First-principles data

Calculations on Y2Fe5Ni3B2 [P6mm, hexagonal] with DFT (r2SCAN) yield a cell volume (12 atoms) of 154.7 Å³.
Calculations on KAlC2O6 [R-3, rhombohedral] with DFT (PBEsol) yield a cell volume (hexagonal axes, 30 atoms) of 342.1 Å³ and a volume per atom of 11.40 Å³.
Calculations on Ba2AgO2F [R-3m, rhombohedral] with optB86b-vdW yield a cell volume (hexagonal axes) of 401.8 Å³ and a number of atoms in the cell of 18.
With r²SCAN+rVV10, we obtain for Li2ZnSnSe2Te2 [C2, monoclinic] a cell volume (16 atoms) of 433.9 Å³.